r²SCAN predicts that Al3 Ca1 Ni2 [Cmcm] has a wavelength (dip in reflectance) of 550 nm and a reflectance (dip in reflectance) of 44 %.
GGA-PBEsol gives PtAgCuAl [Pmmm] (-0.8% biaxial strain in the (001) plane) a volume of 14.1 Å³/atom.
HSE06 + SOC gives conduction-band electrons in Li4 O5 W1 [P-1] a Seebeck coefficient at 600 K (doping 1e+18 per cm³) of -789 μV/K, a Seebeck coefficient at 600 K (doping 1e+19 per cm³) of -590 μV/K, a Seebeck coefficient at 600 K (doping 1e+20 per cm³) of -392 μV/K and a Seebeck coefficient at 600 K (doping 1e+21 per cm³) of -191 μV/K.
r²SCAN+rVV10 with HSE06 band edges gives Te vacancy in CsErCdTe3 [Cmcm] (site 8f at 0 0.38 0.54) (remark: further charges may be stable; 4f levels left out) a transition level above valence band (+2/+1) of 0.51 eV, a transition level below conduction band (+2/+1) of 1.69 eV, a transition level above valence band (+1/0) of 0.54 eV and a transition level below conduction band (+1/0) of 1.66 eV.